Computed values

r²SCAN+U run on Cr2MnO24P6V3 (P1, No. 1) finished: distance to the next valence band of its spin = 0.00 eV
r²SCAN+U run on BiFeO4 (I41/a) finished: distance to the next valence band of its spin = 0.16 eV